First-principles data

[r²SCAN+U] Sr3Co2WO9 (strontium cobalt tungsten oxide) in #12: other spins edge below the valence band top = 0.32 eV, other spins edge above the conduction band bottom = 0.42 eV
[r²SCAN+rVV10] non-crystalline 42.6Ta2O5-21.3Ga2O3-36.1ZnO (mol%) (remark: a learned potential made the glass): density = 6.93 g/cm³
[r²SCAN+rVV10] C8H18N2NiS2 in Pc: volume = 9 Å³/atom
[r²SCAN] BaNi3Zn2 intermetallic in #191: reflectance (450 nm) = 47 %, reflectance (550 nm) = 52 %, reflectance (633 nm) = 59 %, reflectance (650 nm) = 60 %
[Boltzmann equation in r²SCAN] stannite Cu2HgGeTe4 (remark: without scattering by electrons): ratio of the lattice thermal conductivity in r2SCAN at 300 K in the best direction to that in the worst = 1.25, lattice thermal conductivity in r2SCAN at 300 K in the worst direction = 2.27 W/(m K), mean lattice thermal conductivity at 300 K by the Boltzmann equation in r2SCAN = 2.66 W/(m K)
[r²SCAN+rVV10] monoclinic Ba2Bi2O5(10-1)/hexagonal BN(0001) interface: work of separation = 0.305 J/m², shortest distance across = 3.03 Å, interface dipole = -0.217 eV
[r²SCAN] LaNi6Si4 in P-6m2, neutral Si vacancy (9-fold site), 33-atom cell: density of states within about 0.4 eV of the Fermi level = 0.545 states/eV per atom
[WC] HfFeNiSi2 (hafnium iron nickel silicide) in #119: energy of formation = -0.7 eV/atom
[r²SCAN] Ba3SrMg2Te2O12 in #160: bulk over shear modulus = 1.55, longitudinal sound speed = 6.18 km/s, transverse sound speed = 3.64 km/s, mean sound speed = 4.03 km/s, Debye temperature = 508 K, minimum lattice thermal conductivity = 1.3 W/(m K)
[HSE] Ta6V2Pd intermetallic in #71, under uniaxial strain of +1.5% in the [010] direction, other dimensions fixed: calculated band gap = 0.0 eV
[r²SCAN] LiSr6Al6TaO18 in #148: net moment = 0.0 μB/atom
[r²SCAN with HSE06 band edges] GaAs(001)–MoNi4 interface (remark: this method failed its lab check): electron barrier = 0.74 eV, hole barrier = 0.48 eV
[DFT-LDA] TiSHCl in #160: calculated smallest direct gap = 1.382 eV
[r²SCAN+U+rVV10] CrI3 (chromium iodide) in #12, absolute temperature 300 K: median speed (heat carriers along the worst direction) = 1.0 km/s, median lifetime (heat carriers along the worst direction) = 28 ps
[r²SCAN+rVV10] Fr2AuAsCl6 in #225: mean Bader basin volume (Fr) = 39.0 Å³, mean Bader basin volume (As) = 14.6 Å³, mean Bader basin volume (Au) = 20.8 Å³, mean Bader basin volume (Cl) = 27.8 Å³
[r²SCAN] Mn3ZnGa4 in P4/mmm: shear modulus = 59 GPa, Young's modulus = 145 GPa
[r²SCAN+rVV10 with HSE06 band edges] C10Cl8 in #14, point defect O(Cl), at (0.25, 0.57, 0.26) on a 4e lattice site: transition level above valence band (0/-1) = 1.86 eV, transition level below conduction band (0/-1) = 1.05 eV
[r²SCAN + spin-orbit coupling] TbN in Fm-3m, electrons (remark: The undoped crystal's own electrons and holes change the coefficient by 10 μV/K or more up to 10¹⁹ per cm³ at 600 K and up to 10¹⁹ at 900 K, and the second set's often at heavier doping and lower temperature too. Those values hang on the gap, and on giving electrons and holes the same relaxation time. r2SCAN usually makes a gap too narrow. In the DFT code and without spin-orbit coupling, HSE06 gives these bands a gap of 0.79 eV): highest power factor over relaxation time (300 K) = 8.6 ×10¹⁰ W/(m K² s), highest power factor over relaxation time (600 K) = 23 ×10¹⁰ W/(m K² s), highest power factor over relaxation time (900 K) = 41 ×10¹⁰ W/(m K² s)
[r²SCAN+rVV10] Sr3AlO4F in I4/mcm: shear modulus = 64 GPa, Young's modulus = 160 GPa
[r²SCAN+rVV10 and r²SCAN] Tl3TaSe4 in I-43m: strongest Raman line = 98 cm-1, strongest Raman line percent of area = 81, strongest Raman line efficiency = 8200 ×10⁻⁹ per cm per sr, total Raman efficiency = 10000 ×10⁻⁹ per cm per sr, mean electronic permittivity = 7.24
[r²SCAN] non-crystalline Zr18.18Al18.18O63.64, point defect Rh(Al), site-averaged (remark: the same calculation in HSE06 failed its lab check; a learned potential made the glass): transition level above valence band (+1/0) = 0.98 eV, transition level above valence band (0/-1) = 1.97 eV, transition level above valence band (-1/-2) = 2.85 eV
[r²SCAN] ordered GeTe0.75Se0.25 in #160: Frohlich mass (hole) = 0.091 m_e, Frohlich mass (electron) = 0.36 m_e
[r²SCAN+U] Zn2VO4 (zinc vanadium oxide) in #74: mean on site force constant (Zn) = 156 N/m, mean on site force constant (V) = 315 N/m, mean on site force constant (O) = 202 N/m
[HSE] La2AgCu intermetallic in #38: energy of formation = -0.2 eV/atom